Within DFT (r2SCAN), tetragonal AuBi3Pd12 [P4/mmm, No. 123] is found to have a ΔHf of -0.21 eV/atom.
tetragonal As2Ni4Zr [P4_2/mnm, No. 136] was studied in DFT (r2SCAN), where its absolute value of eQV_zz/h at the nickel nucleus equals 6.76 MHz, its highest Ni NQR frequency equals 3.78 MHz, its EFG tensor eigenvalue Vzz for As equals 3.85 ×10²¹ V/m², its ηQ(As) equals 0.41, its absolute value of eQV_zz/h at the arsenic nucleus equals 29.0 MHz and its highest As NQR frequency equals 14.9 MHz.
triclinic Ba4N4Ti [P-1, No. 2] was studied in DFT (r2SCAN), where its hole effective mass at 23° from the normal to the ac plane equals 0.95 mₑ, its effective hole mass 12° away from the [101] direction equals 1.1 mₑ and its effective hole mass 26° away from the [10−1] direction equals 3.0 mₑ.
AlSb (applied [110]–[001] shear of +2.25%) was studied in PET-OMAD-S (machine-learned potential), where its frequency of the lowest Γ-point optical mode (negative values denote imaginary frequencies) equals 307.7 cm-1.
Within r2SCAN with HSE06 band edges, a tin-on-indium substitution (Sn(In)) in orthorhombic CaIn2S4 [Cccm, No. 66] is found to have a no. of unpaired e⁻ (charge +1) of 0.00, a no. of unpaired e⁻ (charge 0) of 1 and a no. of unpaired e⁻ (charge -1) of 0.00.
Within r2SCAN with HSE06 band edges, the silicon vacancy (V(Si)) in tetragonal Ag4O4Si [P4_2/n, No. 86] (remark: further charges may be stable) is found to have an E(+1/-2) - E_VBM of 0.70 eV, an E_CBM - E(+1/-2) of 1.15 eV, an E(-2/-3) - E_VBM of 1.70 eV and an E_CBM - E(-2/-3) of 0.15 eV.
hexagonal As2In2Sr [P6_3/mmc, No. 194] was studied in vdW-DF3-opt2, where its volume per atom equals 28.5 Å³ per atom.
Within DFT (r2SCAN), triclinic O4SbTa [P-1, No. 2] is found to have a me* (DOS) of 6.8 mₑ, an effective density of states in the conduction band at 300 K of 4.4e+20 per cm³, an energy separation to the next conduction band of 0.01 eV, a hole eff. mass of 1.9 mₑ, a hole density-of-states effective mass of 3.6 mₑ and a 300 K effective density of valence-band states NV of 1.7e+20 per cm³.
Within r2SCAN+rVV10, monoclinic AgFO4 [C2/m, No. 12] is found to have a crystal density of 3.82 g/cm^3.
rhombohedral BaMg2O8P2 [R-3, No. 148] was studied in DFT (r2SCAN), where its mean on-site force constant Φii of Ba equals 72 N/m, its mean on-site force constant Φii of Mg equals 188 N/m, its mean on-site force constant Φii of P equals 1016 N/m and its mean on-site force constant Φii of O equals 338 N/m.
Within DFT (r2SCAN), cubic Ca6Ge2O [Fm-3m, No. 225] is found to have a dE_g/dP of -19.7 meV/GPa, a calculated derivative of the band gap with respect to ln V of 0.91 eV, a calculated direct-gap volume deformation potential aV of 1.37 eV and a bulk modulus B of 46.1 GPa.
rhombohedral AuSn2Zn [R3m, No. 160] was studied in DFT (r2SCAN), where its calculated energy gap including spin-orbit interaction equals 0.00 eV.